Zn2TiO4 [C2/m] by DFT (r2SCAN) -> second-order elastic constant C46 10.5 GPa
tetragonal Fe1 Mg1 O4 Rh1 [P4122, #91] by r²SCAN+U -> second-order elastic constant C11 259 GPa, second-order elastic constant C12 126 GPa, second-order elastic constant C13 153 GPa, second-order elastic constant C33 246 GPa, second-order elastic constant C44 72.2 GPa, second-order elastic constant C66 41.9 GPa
TiSn(PO4)2 [P21/m] by r²SCAN+rVV10 -> second-order elastic constant C44 43.9 GPa, second-order elastic constant C55 36.2 GPa, second-order elastic constant C66 12.5 GPa, second-order elastic constant C15 20.3 GPa, second-order elastic constant C25 23.6 GPa, second-order elastic constant C35 20.8 GPa
orthorhombic Au3 Rb2 Tl1 [Pmma, #51] by DFT (r2SCAN) -> second-order elastic constant C44 23.2 GPa, second-order elastic constant C55 19.9 GPa, second-order elastic constant C66 12.2 GPa
Ni2MnFe3(PO4)6 [R3] by r²SCAN+U -> second-order elastic constant C15 2.7 GPa
tetragonal Co2 Fe1 Ga1 [P4/mmm, #123] by DFT (r2SCAN) -> second-order elastic constant C11 276 GPa, second-order elastic constant C12 147 GPa, second-order elastic constant C13 131 GPa, second-order elastic constant C33 294 GPa, second-order elastic constant C44 128 GPa, second-order elastic constant C66 146 GPa
orthorhombic Cs1 Hg2 Se4 Tl1 [I222, #23] by r²SCAN+rVV10 -> second-order elastic constant C11 50.3 GPa, second-order elastic constant C12 17.9 GPa, second-order elastic constant C13 12.3 GPa, second-order elastic constant C22 28.4 GPa, second-order elastic constant C23 9.9 GPa, second-order elastic constant C33 21.2 GPa
monoclinic Al1 Cs3 Ge2 O7 [C2/c, #15] by DFT (r2SCAN) -> second-order elastic constant C46 1.2 GPa
triclinic Ba1 La1 O6 Sr1 W1 [P-1, #2] by r²SCAN+U -> second-order elastic constant C11 189 GPa, second-order elastic constant C12 120 GPa, second-order elastic constant C13 93.1 GPa, second-order elastic constant C22 181 GPa, second-order elastic constant C23 81.5 GPa, second-order elastic constant C33 209 GPa
hexagonal Si1 Y1 Zn1 [P-6m2, #187] by DFT (r2SCAN) -> second-order elastic constant C11 216 GPa, second-order elastic constant C12 60.5 GPa, second-order elastic constant C13 37.3 GPa, second-order elastic constant C33 148 GPa, second-order elastic constant C44 67.9 GPa
triclinic Co3 O8 Zn2 [P-1, #2] by r²SCAN+U -> second-order elastic constant C44 83.7 GPa, second-order elastic constant C55 79.3 GPa, second-order elastic constant C66 43.1 GPa, second-order elastic constant C14 -3.0 GPa, second-order elastic constant C15 -22.5 GPa, second-order elastic constant C16 19.1 GPa
Ba3Ti4Ta4O21 [C2/c] by DFT (r2SCAN) -> second-order elastic constant C44 78.5 GPa, second-order elastic constant C55 78.2 GPa, second-order elastic constant C66 95.0 GPa, second-order elastic constant C15 2.6 GPa, second-order elastic constant C25 2.2 GPa, second-order elastic constant C35 3.7 GPa
tetragonal Fe3 Si5 Y2 [P4/mnc, #128] by DFT (r2SCAN) -> second-order elastic constant C11 309 GPa, second-order elastic constant C12 58.3 GPa, second-order elastic constant C13 77.9 GPa, second-order elastic constant C33 221 GPa, second-order elastic constant C44 113 GPa, second-order elastic constant C66 109 GPa
rhombohedral B1 Ca2 Ge1 Pd6 [R-3m, #166] by DFT (r2SCAN) -> second-order elastic constant C11 176 GPa, second-order elastic constant C12 72.7 GPa, second-order elastic constant C13 96.8 GPa, second-order elastic constant C33 164 GPa, second-order elastic constant C44 37.0 GPa, second-order elastic constant C14 -16.0 GPa
orthorhombic Au1 Sn1 V6 [Amm2, #38] by DFT (r2SCAN) -> second-order elastic constant C44 85.0 GPa, second-order elastic constant C55 32.7 GPa, second-order elastic constant C66 69.0 GPa
hexagonal Au9 In13 Sr4 [P-6m2, #187] by DFT (r2SCAN) -> second-order elastic constant C11 95.0 GPa, second-order elastic constant C12 58.1 GPa, second-order elastic constant C13 54.4 GPa, second-order elastic constant C33 85.4 GPa, second-order elastic constant C44 25.0 GPa
monoclinic Co5 K1 S8 [C2/m, #12] by DFT (r2SCAN) -> second-order elastic constant C46 11.9 GPa
BaCaMnSe3 [Cmcm] by r²SCAN+rVV10 (remark: elastically unstable) -> second-order elastic constant C44 -0.8 GPa, second-order elastic constant C55 28.3 GPa, second-order elastic constant C66 35.5 GPa
FeAsP [P21/c] by DFT (r2SCAN) -> second-order elastic constant C44 185 GPa, second-order elastic constant C55 180 GPa, second-order elastic constant C66 98.7 GPa, second-order elastic constant C15 -1.2 GPa, second-order elastic constant C25 0.4 GPa, second-order elastic constant C35 -0.2 GPa
Ba3Sn2MoO9 [C2/m] by r²SCAN+U -> second-order elastic constant C11 282 GPa, second-order elastic constant C12 93.9 GPa, second-order elastic constant C13 107 GPa, second-order elastic constant C22 305 GPa, second-order elastic constant C23 97.0 GPa, second-order elastic constant C33 288 GPa
triclinic In1 P1 S3 Se1 [P1, #1] by r²SCAN+rVV10 -> second-order elastic constant C11 45.0 GPa, second-order elastic constant C12 8.6 GPa, second-order elastic constant C13 24.7 GPa, second-order elastic constant C22 39.2 GPa, second-order elastic constant C23 23.6 GPa, second-order elastic constant C33 37.9 GPa
monoclinic Ba2 La1 Mo1 O6 [C2/m, #12] by r²SCAN+U -> second-order elastic constant C11 207 GPa, second-order elastic constant C12 74.1 GPa, second-order elastic constant C13 103 GPa, second-order elastic constant C22 200 GPa, second-order elastic constant C23 100 GPa, second-order elastic constant C33 195 GPa
orthorhombic Ir3 Mg1 Sc2 [Cmmm, #65] by DFT (r2SCAN) -> second-order elastic constant C44 94.2 GPa, second-order elastic constant C55 91.9 GPa, second-order elastic constant C66 74.7 GPa
stannite Cu2CdGeSe4 [I-42m] by DFT (r2SCAN) -> second-order elastic constant C11 86.6 GPa, second-order elastic constant C12 55.9 GPa, second-order elastic constant C13 53.4 GPa, second-order elastic constant C33 79.6 GPa, second-order elastic constant C44 34.5 GPa, second-order elastic constant C66 36.2 GPa
tetragonal Cl7 Mn2 Rb3 [I4/mmm, #139] by r²SCAN+U+rVV10 -> second-order elastic constant C11 55.2 GPa, second-order elastic constant C12 14.6 GPa, second-order elastic constant C13 17.1 GPa, second-order elastic constant C33 52.7 GPa, second-order elastic constant C44 7.8 GPa, second-order elastic constant C66 15.4 GPa
BaGe7P12 [R-3] by DFT (r2SCAN) -> second-order elastic constant C11 115 GPa, second-order elastic constant C12 24.0 GPa, second-order elastic constant C13 21.7 GPa, second-order elastic constant C33 90.6 GPa, second-order elastic constant C44 31.8 GPa, second-order elastic constant C14 -1.4 GPa
monoclinic Ca2 Cl2 Hg1 O2 [C2/m, #12] by DFT (r2SCAN) -> second-order elastic constant C46 -4.7 GPa
orthorhombic Ca3 Ga1 Pt3 [Cmcm, #63] by DFT (r2SCAN) -> second-order elastic constant C44 35.9 GPa, second-order elastic constant C55 31.2 GPa, second-order elastic constant C66 35.8 GPa
monoclinic C4H8N2O6U [C2/c, #15] by r²SCAN+rVV10 -> second-order elastic constant C11 58.4 GPa, second-order elastic constant C12 15.5 GPa, second-order elastic constant C13 12.4 GPa, second-order elastic constant C22 18.2 GPa, second-order elastic constant C23 22.1 GPa, second-order elastic constant C33 66.4 GPa
hexagonal In1 Pd1 Tb1 [P-62m, #189] by DFT (r2SCAN) -> second-order elastic constant C11 132 GPa, second-order elastic constant C12 81.4 GPa, second-order elastic constant C13 83.2 GPa, second-order elastic constant C33 106 GPa, second-order elastic constant C44 44.4 GPa
monoclinic Pd1 Si1 Te4 [C2/m, #12] by r²SCAN+rVV10 -> second-order elastic constant C46 -7.8 GPa
YAgSn2S4 [P2/m] by DFT (r2SCAN) -> second-order elastic constant C44 38.0 GPa, second-order elastic constant C55 35.0 GPa, second-order elastic constant C66 21.0 GPa, second-order elastic constant C15 -12.3 GPa, second-order elastic constant C25 7.5 GPa, second-order elastic constant C35 -5.3 GPa